Q: What does PBEsol+DMFT give for hcp Fe (space group P63/mmc)?
A: The electronic heat capacity coefficient γ is 4.285 mJ/(mol K²).
In experiments on Fe (Im-3m), the Sommerfeld coefficient is 5.02 mJ/(mol K²) (low-temperature linear term, rough value).

Q: What does PBEsol+DMFT give for SnNi$_{5}$As$_{2}$(001) (space group Immm) (5.6 Å thick film)?
A: The electronic heat capacity coefficient γ is 32.680 mJ/(mol K²).

Task: estimate the PBEsol+DMFT result for Co$_{2}$CsP$_{2}$ (space group I4/mmm) (uniaxial [001] strain of +0.8%).
Answer: electronic heat capacity coefficient γ 6.695 mJ/(mol K²)

Q: What does PBEsol+DMFT give for 2H-NbSe$_{2}$ (space group P6$_{3}$/mmc) (+4.5% (0001) biaxial strain)?
A: The electronic heat capacity coefficient γ is 11.628 mJ/(mol K²).
In the lab, unstrained NbSe2 (P63/mmc) shows a Sommerfeld coefficient of 20.49 mJ/(mol K²).

Q: What does PBEsol+DMFT give for V$_{2}$Sr$_{3}$Se$_{7}$ (space group I4/mmm) (4.5 GPa)?
A: The electronic heat capacity coefficient γ is 44.74 mJ/(mol K²).

Q: What does PBEsol+DMFT give for AuIr$_{2}$CoY$_{2}$ (space group C2/m)?
A: The electronic heat capacity coefficient γ is 28.146 mJ/(mol K²).

Q: What does PBEsol+DMFT give for TaV$_{5}$SiC$_{3}$ (space group P3m1)?
A: The electronic heat capacity coefficient γ is 31.41 mJ/(mol K²).

Q: What does PBEsol+DMFT give for Sn$_{2}$VS$_{2}$Te$_{2}$Se$_{2}$ (space group C2/m)?
A: The electronic heat capacity coefficient γ is 28.674 mJ/(mol K²).

Q: What does PBEsol+DMFT give for Al$_{3}$MoSc$_{2}$ (space group R-3m)?
A: The electronic heat capacity coefficient γ is 13.194 mJ/(mol K²).

Q: What does PBEsol+DMFT give for Sn$_{2}$RuRhBa (space group P4/nmm)?
A: The electronic heat capacity coefficient γ is 8.225 mJ/(mol K²).

Task: estimate the PBEsol+DMFT result for Zn$_{2}$Cr$_{4}$CP (space group P-3m1).
Answer: electronic heat capacity coefficient γ 32.872 mJ/(mol K²)

Q: What does PBEsol+DMFT give for SnTiAgS$_{4}$ (space group Imma) (uniaxial [001] strain of -2%)?
A: The electronic heat capacity coefficient γ is 9.982 mJ/(mol K²).